First-principles data

Tl3InCl4 (No. 221) / r2SCAN+rVV10 / net magnetic moment: 0.00 μB per formula unit
La4ZnC (No. 15) / r2SCAN / total spin moment: 0.07 μB/formula unit
Bi2Ti3O9 (No. 9) / r2SCANh / net moment per formula unit: 0.00 μB
Cu4SnTe4 (No. 139) / r2SCAN+rVV10 / magnetic moment: 0.00 μB/formula unit
CsHf4Si6Te2 (No. 65) / r2SCAN+rVV10 / magnetic moment: 0.00 μB/formula unit
CoCr2TiSe6 (No. 146) / HSE06 (remark: doubtful: the run may have ended in a false, metastable or unconverged electronic or spin state; another spin order may be lower) / total magnetic moment: 4.99 μB/formula unit
ThZr5C2N4 (No. 11) / r2SCAN / net moment: 0.00 μB/formula unit
Mn2IrB5 (P-3m1) / r2SCAN / net magnetic moment: 0.00 μB per formula unit
CuNiP2O7 (No. 2) / r2SCAN+U / magnetic moment: 0.00 μB/formula unit
Sc4As3Te (No. 221) / r2SCAN+rVV10 / net moment per formula unit: 0.00 μB
CsBaUSe4 (Cmcm) / r2SCAN+rVV10 / net magnetic moment: 0.00 μB/formula unit
Cr3CAs (No. 63) / r2SCAN / magnetic moment: 2.98 μB/formula unit
RbInTe (No. 62) / HSE06+D3 / magnetic moment: 0.00 μB per formula unit
Ir5Co4 (No. 139) / optB88-vdW (remark: not the ground state) / net moment per formula unit: 5.78 μB
Cs2As3 (Fmmm) / HSEsol / total magnetic moment per formula unit: 0.00 μB
La4CuGaAs2F2 (No. 194) / r2SCAN / net magnetic moment per f.u.: 0.00 μB
CaTiO3 (R-3) / HSE06 / net moment: 0.00 μB/formula unit
Eu5Al5Sn (No. 187) / PBE+U / magnetic moment: 0.00 μB/formula unit
BeGaAsTe (R3m) / r2SCAN / net moment: 0.00 μB/formula unit
HoB2 (P6/mmm) / r2SCAN (remark: other calculations of this phase find no net moment) / total magnetic moment: 3.97 μB/formula unit
Ta13W3 (No. 38) / r2SCAN+rVV10 / net magnetisation: 0.00 μB per formula unit
KRuO3 (No. 11) / r2SCAN+SOC (remark: another spin order may be lower) / total spin moment: 1.00 μB per formula unit
WMo3N6 (No. 146) / r2SCAN (remark: the magnetic order is undecided) / total spin moment per formula unit: 0.00 μB
Co2NiAl (No. 139) / PBEsol (remark: another spin order may be lower) / magnetic moment per formula unit: 2.94 μB
TaReSe3Te (No. 156) / r2SCAN+rVV10 (remark: another spin order may be lower) / magnetic moment: 0.73 μB/formula unit
InRh12Sb10Se13 (No. 1) / r2SCAN+rVV10 / net magnetic moment: 0.00 μB/formula unit
ScZrP2 (No. 166) / r2SCAN / net magnetic moment: 0.00 μB per formula unit
V3Mo3SnSi (No. 146) / PBE / magnetic moment: 0.00 μB per formula unit
Sr2LaCu3O7 (No. 47) / r2SCAN / magnetic moment: 0.00 μB per formula unit
Nd2CuS4 (No. 139) / r2SCAN (remark: another spin order may be lower) / total magnetic moment: 6.06 μB per formula unit
K2AgBi (No. 139) / PBE / net magnetic moment: 0.00 μB per formula unit
KVAl10O17 (No. 8) / PBE+U (remark: another spin order may be lower) / total magnetic moment: 2.00 μB/formula unit